Calculated properties

Q: What does r2SCAN give for La2InSi (space group Amm2)?
A: The distance to the convex hull is 28 meV atom⁻¹, the cohesive energy of the solid is 4.44 eV per atom, the DOS(EF) is 0.46 per eV per atom, the band-structure Sommerfeld coefficient γ_band is 4.36 mJ/(mol K²) and the ρ is 5.91 g cm⁻³.

Task: estimate the r2SCAN result for NbCr2Ni9 (space group P4/mmm, #123).
Answer: distance to the convex hull 25 meV atom⁻¹, cohesive energy of the solid 4.68 eV per atom, DOS(EF) 0.55 per eV per atom, band-structure Sommerfeld coefficient γ_band 15.6 mJ/(mol K²) and ρ 8.80 g cm⁻³

Q: What does r2SCAN give for Sc5Pt3 (space group P63/mcm)?
A: The distance to the convex hull is 29 meV atom⁻¹, the cohesive energy of the solid is 5.73 eV per atom, the DOS(EF) is 0.91 per eV per atom, the band-structure Sommerfeld coefficient γ_band is 17.20 mJ/(mol K²), the ρ is 8.67 g cm⁻³ and the ΔEf with SOC is -1.081 eV per atom.

Q: What does r2SCAN give for Pd6Sb2As (space group P-62m, #189)?
A: The distance to the convex hull is 46 meV atom⁻¹, the cohesive energy of the solid is 4.00 eV per atom, the DOS(EF) is 0.63 per eV per atom, the band-structure Sommerfeld coefficient γ_band is 13.23 mJ/(mol K²), the ρ is 10.58 g cm⁻³ and the ΔEf with SOC is -0.378 eV per atom.

Task: estimate the r2SCAN result for glassy W52B40Hf8 (remark: a learned potential made the glass).
Answer: vibrational entropy (300 K) 3.08 k_B per atom and ZPE 57.2 meV atom⁻¹

Task: estimate the r2SCAN result for BaAu11Si (space group C2/m, #12).
Answer: distance to the convex hull 45 meV atom⁻¹, cohesive energy of the solid 3.62 eV per atom, DOS(EF) 0.25 per eV per atom, band-structure Sommerfeld coefficient γ_band 7.7 mJ/(mol K²), ρ 15.27 g cm⁻³ and ΔEf with SOC -0.208 eV per atom

Q: What does r2SCAN+rVV10 give for amorphous Si66Al22Ca12 oxide (remark: a learned potential made the glass; the cells have voids)?
A: The vibrational entropy (300 K) is 1.79 k_B per atom and the ZPE is 97.7 meV atom⁻¹.

Q: What does PBEsol+DMFT give for NiAuAgIn2 (space group P3m1, #156)?
A: The electronic heat capacity coefficient is 7.300 mJ/(mol K²).

Q: What does r2SCAN give for KCuPO4 (space group Cmce, #64)?
A: The vibrational contribution to the entropy at 50 K is 14.0 J/(mol K), the vibrational contribution to the entropy at 100 K is 44.8 J/(mol K), the vibrational contribution to the entropy at 200 K is 100.8 J/(mol K), the vibrational contribution to the entropy at 298 K is 144.9 J/(mol K), the vibrational contribution to the entropy at 600 K is 243.6 J/(mol K) and the vibrational contribution to the entropy at 1000 K is 326.2 J/(mol K).

Task: estimate the r2SCAN result for CaCu4As2 (space group R-3m, #166).
Answer: distance to the convex hull 15 meV atom⁻¹, cohesive energy of the solid 3.75 eV per atom, DOS(EF) 0.19 per eV per atom, band-structure Sommerfeld coefficient γ_band 3.08 mJ/(mol K²) and ρ 6.65 g cm⁻³

Task: estimate the PBEsol+DMFT result for MgRhSi2 (space group Cmcm, #63).
Answer: electronic heat capacity coefficient 2.772 mJ/(mol K²)

Task: estimate the r2SCAN result for Ni6BAs2 (space group P-62m, #189).
Answer: distance to the convex hull 0.0 meV atom⁻¹, cohesive energy of the solid 4.70 eV per atom, DOS(EF) 0.25 per eV per atom, band-structure Sommerfeld coefficient γ_band 5.40 mJ/(mol K²) and ρ 8.73 g cm⁻³